DFT results

r2SCAN with HSE06 band edges gives a lanthanum-for-calcium substitution in calcium-ferrite-type CaCo$_{2}$O$_{4}$ (in the growth regime where the defect forms most readily) (remark: further charges may be stable) a defect formation energy ΔH$_{D}$,q (q = +1, E$_{F}$ = E$_{V}$) of -0.44 eV and a defect formation energy ΔH$_{D}$,q (q = 0, E$_{F}$ = E$_{V}$) of 2.07 eV.
r2SCAN with HSE06 band edges predicts that Be on B's site in YBO2Se (space group Cmc21) (in the growth that favours it most) has a defect formation energy ΔH$_{D}$,q (q = +1, E$_{F}$ = E$_{V}$) of 2.88 eV, a defect formation energy ΔH$_{D}$,q (q = 0, E$_{F}$ = E$_{V}$) of 2.38 eV and a defect formation energy ΔH$_{D}$,q (q = -1, E$_{F}$ = E$_{V}$) of 2.50 eV.
r2SCAN with HSE06 band edges gives a vacant erbium site in NaErS$_{2}$ (space group R$\bar{3}$m, No. 166) (in the growth regime where the defect forms most readily) (remark: further charges may be stable) a defect formation energy ΔH$_{D}$,q (q = +3, E$_{F}$ = E$_{V}$) of 1.24 eV, a defect formation energy ΔH$_{D}$,q (q = +2, E$_{F}$ = E$_{V}$) of 1.72 eV, a defect formation energy ΔH$_{D}$,q (q = +1, E$_{F}$ = E$_{V}$) of 1.99 eV, a defect formation energy ΔH$_{D}$,q (q = 0, E$_{F}$ = E$_{V}$) of 3.42 eV, a defect formation energy ΔH$_{D}$,q (q = -1, E$_{F}$ = E$_{V}$) of 4.27 eV and a defect formation energy ΔH$_{D}$,q (q = -2, E$_{F}$ = E$_{V}$) of 5.37 eV.
r2SCAN with HSE06 band edges predicts that hydrogen in an interstitial position in hexagonal WSi$_{2}$ (space group P6$_{2}$22, No. 180) (in the growth regime where the defect forms most readily) has a defect formation energy ΔH$_{D}$,q (q = +1, E$_{F}$ = E$_{V}$) of 2.61 eV and a defect formation energy ΔH$_{D}$,q (q = 0, E$_{F}$ = E$_{V}$) of 3.05 eV.
r2SCAN with HSE06 band edges gives a phosphorus interstitial in NaZnP (space group P4/nmm, No. 129) (in the growth regime where the defect forms most readily) a defect formation energy ΔH$_{D}$,q (q = +2, E$_{F}$ = E$_{V}$) of 1.99 eV, a defect formation energy ΔH$_{D}$,q (q = +1, E$_{F}$ = E$_{V}$) of 1.84 eV, a defect formation energy ΔH$_{D}$,q (q = 0, E$_{F}$ = E$_{V}$) of 3.03 eV and a defect formation energy ΔH$_{D}$,q (q = -1, E$_{F}$ = E$_{V}$) of 3.23 eV.
r2SCAN+rVV10 with HSE06 band edges gives a vanadium-for-copper substitution in Cu$_{2}$Ga$_{2}$Te$_{3}$S (space group C2, No. 5) (in the growth regime where the defect forms most readily) a defect formation energy ΔH$_{D}$,q (q = +2, E$_{F}$ = E$_{V}$) of 0.98 eV, a defect formation energy ΔH$_{D}$,q (q = +1, E$_{F}$ = E$_{V}$) of 1.09 eV, a defect formation energy ΔH$_{D}$,q (q = 0, E$_{F}$ = E$_{V}$) of 2.28 eV, a defect formation energy ΔH$_{D}$,q (q = -1, E$_{F}$ = E$_{V}$) of 3.87 eV, a defect formation energy ΔH$_{D}$,q (q = -2, E$_{F}$ = E$_{V}$) of 5.21 eV and a defect formation energy ΔH$_{D}$,q (q = -3, E$_{F}$ = E$_{V}$) of 7.23 eV.
r2SCAN with HSE06 band edges predicts that a tantalum interstitial in monoclinic LaTaO$_{4}$ (in the growth regime where the defect forms most readily) (remark: further charges may be stable) has a defect formation energy ΔH$_{D}$,q (q = +5, E$_{F}$ = E$_{V}$) of -15.95 eV, a defect formation energy ΔH$_{D}$,q (q = +4, E$_{F}$ = E$_{V}$) of -12.00 eV, a defect formation energy ΔH$_{D}$,q (q = +3, E$_{F}$ = E$_{V}$) of -8.16 eV and a defect formation energy ΔH$_{D}$,q (q = +2, E$_{F}$ = E$_{V}$) of -3.98 eV.
r2SCAN with HSE06 band edges gives a vacant calcium site in SrCa$_{4}$O$_{5}$ (space group C2/m, No. 12) (4i, frac. coords. 0.4 0 0.6, growth conditions minimizing the defect's E$_{form}$) a defect formation energy ΔH$_{D}$,q (q = +2, E$_{F}$ = E$_{V}$) of 3.58 eV, a defect formation energy ΔH$_{D}$,q (q = -1, E$_{F}$ = E$_{V}$) of 4.21 eV and a defect formation energy ΔH$_{D}$,q (q = -2, E$_{F}$ = E$_{V}$) of 5.67 eV.
r2SCAN with HSE06 band edges predicts that a tin-for-indium substitution in Ca$_{3}$InP$_{3}$ (space group Pnma, No. 62) (in the growth regime where the defect forms most readily) has a defect formation energy ΔH$_{D}$,q (q = +1, E$_{F}$ = E$_{V}$) of -0.39 eV and a defect formation energy ΔH$_{D}$,q (q = -1, E$_{F}$ = E$_{V}$) of 2.28 eV.
r2SCAN with HSE06 band edges gives a zirconium-for-lanthanum substitution in LaMg$_{2}$NbN$_{4}$ (space group Pmn2$_{1}$, No. 31) (in the growth regime where the defect forms most readily) (remark: further charges may be stable) a defect formation energy ΔH$_{D}$,q (q = +1, E$_{F}$ = E$_{V}$) of -1.15 eV and a defect formation energy ΔH$_{D}$,q (q = 0, E$_{F}$ = E$_{V}$) of 1.75 eV.
r2SCAN with HSE06 band edges gives a potassium-for-carbon substitution in 4H-SiC (space group P6$_{3}$mc, No. 186) (Wyckoff 2b, x = 1/3, y = 2/3, z = 0.44, at the chemical potential limit most favourable to the defect) (remark: further charges may be stable) a defect formation energy ΔH$_{D}$,q (q = +3, E$_{F}$ = E$_{V}$) of 7.35 eV, a defect formation energy ΔH$_{D}$,q (q = +2, E$_{F}$ = E$_{V}$) of 8.38 eV, a defect formation energy ΔH$_{D}$,q (q = +1, E$_{F}$ = E$_{V}$) of 9.95 eV, a defect formation energy ΔH$_{D}$,q (q = 0, E$_{F}$ = E$_{V}$) of 12.25 eV, a defect formation energy ΔH$_{D}$,q (q = -1, E$_{F}$ = E$_{V}$) of 14.85 eV and a defect formation energy ΔH$_{D}$,q (q = -2, E$_{F}$ = E$_{V}$) of 17.74 eV.
r2SCAN with HSE06 band edges predicts that a lithium-for-silver substitution in AgNO$_{3}$ (space group R3c, No. 161) (in equilibrium with the competing phases the host would decompose into) has a defect formation energy ΔH$_{D}$,q (q = 0, E$_{F}$ = E$_{V}$) of 0.19 eV.